First-principles data

| Compound | Space group | Theory | Result |
|---|---|---|---|
| Al1 Ca8 Cd1 Hg6 | Cmmm | r2SCAN | volume of the conventional unit cell 852.1 Å³; number of formula units Z 2 |
| Ga1 N5 Sc4 | R-3m | PET-MAD-S 1.6 (machine-learned potential) | volume of the conventional unit cell (hexagonal axes) 326.0 Å³; number of atoms in the cell 30 |
| As4 Co2 Hf9 | P4/mbm | PBE | volume of the conventional unit cell 549.6 Å³; number of atoms in the cell 30 |
| Cu1 O2 Zn1 | P4mm | rVV10 | volume of the conventional unit cell 49.85 Å³; number of formula units Z 1 |
| hexagonal delafossite ScCuO<sub>2</sub> | - | PET-OMat-S+D3(BJ) (machine-learned potential) | volume of the conventional unit cell 101.9 Å³; number of atoms in the cell 8 |
| O20 P5 Rb3 Ti3 | Pca2<sub>1</sub> | PBE+D3 | volume of the conventional unit cell 1737 Å³; number of formula units Z 4 |
| TiV2C2 | Immm | r2SCAN+SOC | volume of the conventional unit cell (Z = 2) 110.5 Å³ |
| Al2 B3 N3 Sb2 | R3m | rev-vdW-DF2 | volume of the conventional unit cell (hexagonal axes) 381.9 Å³; number of atoms in the cell 30; volume per atom 12.73 Å³ |
| Ag2 Hg1 Se3 Si1 Te1 | Cm | HSE06 | volume of the conventional unit cell 437.8 Å³; number of atoms in the cell 16 |
| Hf5Sn3 | P63/mcm | PBEsol | volume of the conventional unit cell (16 atoms) 341.3 Å³ |
| Ge1 Rh2 Ti1 | I4/mmm | HISS | volume of the conventional unit cell (8 atoms) 110.0 Å³; volume per atom 13.75 Å³ |
| Au2 Hf1 Zn1 | Fm-3m | r2SCAN | volume of the conventional unit cell 279.4 Å³; number of atoms in the cell 16; volume per atom 17.46 Å³ |
| Au3 Pd7 | C2/m | EAM (force field) | volume of the conventional unit cell (20 atoms) 307.7 Å³; volume per atom 15.39 Å³ |
| Al1 In4 Sb5 | I-4 | PBEsol | volume of the conventional unit cell 668.3 Å³; number of formula units Z 2 |
| h-BN | P6<sub>3</sub>/mmc | r2SCAN+rVV10 | volume of the conventional unit cell (4 atoms) 35.32 Å³ |
| Co1 Pt1 | R-3m | PET-OMat-S (machine-learned potential) | volume of the conventional unit cell (hexagonal axes) 163.0 Å³; number of atoms in the cell 12 |
| rock-salt SnSb | - | PET-OMat-S (machine-learned potential) | volume of the conventional unit cell (Z = 4) 236.0 Å³; volume per atom 29.50 Å³ |
| Mn7Co | R-3m | SevenNet-0 (machine-learned potential) | volume of the conventional unit cell (hexagonal axes) 264.4 Å³; number of formula units Z 3 |
| MoWCoNi2Si4 | Cm | r2SCAN | volume of the conventional unit cell 250.1 Å³; number of formula units Z 2 |
| Al1 H1 Ti2 Zr1 | P4/mmm | r2SCAN | volume of the conventional unit cell 74.05 Å³; number of atoms in the cell 5 |
| Al3 Ga1 Sr1 | F222 | PET-OMat-S (machine-learned potential) | volume of the conventional unit cell (Z = 4) 446.9 Å³ |
| Ga1 In1 N2 | Pmn2<sub>1</sub> | GFN1-xTB (tight binding) | volume of the conventional unit cell 119.2 Å³; number of atoms in the cell 8 |
| Ag1 In1 | P4/mmm | r2SCAN+D4 | volume of the conventional unit cell (Z = 1) 40.28 Å³ |
| Ag5 Mg4 Ti1 | P4/mmm | TM | volume of the conventional unit cell 174.9 Å³; number of formula units Z 1 |